Computed values

Calculations on CuBe2GaTe4 (I-42m, #121) with HSE06+D3 yield a magnetic moment of 0.00 μB per formula unit.

With r2SCAN+D4, we obtain for Ta3Se2 (I4/mmm, #139) a magnetic moment of 0.00 μB per formula unit.

With DFT (PBEsol), we obtain for FeInO4 (P21/c, #14) (remark: another spin order may be lower) a magnetic moment of 3.0 μB per formula unit.

Calculations on In(TeO4)(OH) (P-1) with r2SCAN meta-GGA yield a magnetic moment of 0.00 μB per formula unit.

With DFT (PBE), we obtain for Mn2ZnHgSb4 (P-3m1, #164) (remark: not the ground state) a magnetic moment of 5.01 μB per formula unit.

With r2SCAN+rVV10, we obtain for ThN2H2 (P21/m, #11) a magnetic moment of 0.00 μB per formula unit.

Calculations on La2SiP (C2/m, #12) with r2SCAN meta-GGA yield a magnetic moment of 0.00 μB per formula unit.

With rev-vdW-DF2, we obtain for copper disulphide (P-421m, #113) a magnetic moment of 0.00 μB per formula unit.

With r2SCAN meta-GGA, we obtain for CsNbO3 (P4mm) a magnetic moment of 0.00 μB per formula unit.

With r2SCAN+rVV10, we obtain for Ca3In4Sn (Cmcm, #63) a magnetic moment of 0.00 μB per formula unit.

With r2SCAN+U, we obtain for Sr2PuO5 (C2/c, #15) a magnetic moment of 0.00 μB per formula unit.

With r2SCAN+rVV10, we obtain for GaTeF (Cmce, #64) a magnetic moment of 0.00 μB per formula unit.

With r2SCAN+U, we obtain for CoTiSb2O6 (I-42d) a magnetic moment of 0.00 μB per formula unit.

With r2SCAN meta-GGA, we obtain for LiCuCl2 (R-3m, #166) a magnetic moment of 0.00 μB per formula unit.

With r2SCAN meta-GGA, we obtain for BaLa2MnS5 (I4/mcm, #140) a magnetic moment of 0.00 μB per formula unit.

Calculations on RbTlSbF5 (Cm) with r2SCAN+rVV10 yield a magnetic moment of 0.00 μB per formula unit.

Calculations on niobium monoboride (Fm-3m, #225) with r2SCAN meta-GGA yield a magnetic moment of 0.00 μB per formula unit.

Calculations on Mn2(CO3)F2 (C2, #5) with r2SCAN meta-GGA yield a magnetic moment of 0.00 μB per formula unit.

With r2SCAN+rVV10, we obtain for NaAgTe (P63mc, #186) a magnetic moment of 0.00 μB per formula unit.

Calculations on L21 MnCo2Sn with DFT (PBEsol) yield a magnetic moment of 5.02 μB per formula unit.

With r2SCAN meta-GGA, we obtain for EuMg2AgSi (I4mm, #107) (remark: another spin order may be lower) a magnetic moment of 7.08 μB per formula unit.

Calculations on HgRhF6 (R-3, #148) with r2SCAN+SOC (remark: other calculations of this phase find no net moment) yield a magnetic moment of 0.94 μB per formula unit.

With DFT-LDA, we obtain for Mn2CrSe4 (P-42m, #111) (remark: doubtful: the run may have ended in a false, metastable or unconverged electronic or spin state; another spin order may be lower) a magnetic moment of 5.94 μB per formula unit.

With DFT (PBEsol), we obtain for Ti2NbSi (P42/n) a magnetic moment of 0.00 μB per formula unit.